Simulation summary

At the r²SCAN level, Li2Ca (Fd-3m) shows a unit cell volume (Z = 8) of 683.5 Å³ and a volume per atom of 28.48 Å³.

According to BEEF-vdW, CaAg₅In (I-4m2, No. 119) has a unit cell volume of 304.3 Å³ and a number of atoms in the cell of 14.

At the r²SCAN level, NiAuIn₂ (Imm2, No. 44) shows a unit cell volume (8 atoms) of 149.3 Å³ and a volume per atom of 18.66 Å³.

At the r²SCAN level, NaYRh4B4 (F222) shows a unit cell volume of 562.4 Å³, a number of atoms in the cell of 40 and a volume per atom of 14.06 Å³.

At the r²SCAN level, Y2ZrN3 (I4/mmm) shows a unit cell volume (Z = 2) of 163.8 Å³.

According to HSE06+D3, Zn₃SiO₂F₆ (P-3m1, No. 164) has a unit cell volume of 149.8 Å³ and a number of atoms in the cell of 12.

At the PBEsol level, rock-salt holmium mononitride shows a unit cell volume of 111.9 Å³ and a number of atoms in the cell of 8.

According to MACE-MPA-0 (machine-learned potential), UPb2TeO8 (P21/c) has a unit cell volume (Z = 2) of 375.3 Å³.